r2SCAN predicts that Y2Pd4CuGa3 (space group P-4m2) has a nearest-neighbour Pd–Ga distance of 2.47 angstrom, a nearest-neighbour Pd–Cu distance of 2.56 angstrom and a nearest-neighbour Y–Pd distance of 3.04 angstrom.

r²SCAN+rVV10 with HSE06 band edges predicts that LaP(100) on a cubic GeTe(100) substrate, lattice match 2 has a ΔE$_v$ (LaP relative to GeTe) of -0.455 eV and a ΔE$_c$ (LaP relative to GeTe) of -0.663 eV.

r2SCAN gives triclinic intermetallic Ti$_2$Ta$_4$Nb (space group P-1, No. 2) a rigidity modulus of 49.1 GPa, an elastic modulus (E) of 134 GPa, a Poisson's ratio of 0.37, a density ρ of 12.2 g/cm³, a modulus of hydrostatic compression of 168 GPa and a universal anisotropy factor A$_U$ of 0.28.

GAM predicts that tetragonal intermetallic HfTiIr$_4$Zn$_2$ (space group I-4m2, No. 119) ((001) plane strained biaxially by +1.6%, remaining dimensions unchanged) has a D(E) averaged from about 0.4 eV below to about 0.4 eV above E$_F$ of 0.390 states/eV per atom.

HSEsol gives Pt2CuLi (space group Fm-3m) (remark: without LO-TO splitting) a highest-frequency Γ mode without LO–TO splitting of 445 cm-1.

r²SCAN + spin-orbit coupling gives holes in monoclinic lanthanum yttrium oxide La$_{11}$Y$_5$O$_{24}$ (space group C2, No. 5) a thermoelectric power (TEP) at 600 K with doping of 1e+18 per cubic centimetre of 697 uV/K, a thermoelectric power (TEP) at 600 K with doping of 1e+19 per cubic centimetre of 499 uV/K, a thermoelectric power (TEP) at 600 K with doping of 1e+20 per cubic centimetre of 305 uV/K and a thermoelectric power (TEP) at 600 K with doping of 1e+21 per cubic centimetre of 130 uV/K.

r2SCAN gives tetragonal intermetallic MgIrAuIn (space group P4mm, No. 99) a stiffness matrix element C$_{11}$ of 184 GPa, a stiffness matrix element C$_{12}$ of 101 GPa, a stiffness matrix element C$_{13}$ of 107 GPa, a stiffness matrix element C$_{33}$ of 135 GPa, a stiffness matrix element C$_{44}$ of 34.2 GPa and a stiffness matrix element C$_{66}$ of 70.6 GPa.

r²SCAN+rVV10 predicts that Ba2SrCaSb2O (space group Immm) has a calculated smallest valence-to-conduction band separation at the same k-point of 0.64 eV and a calculated band gap in the presence of spin-orbit coupling of 0.52 eV.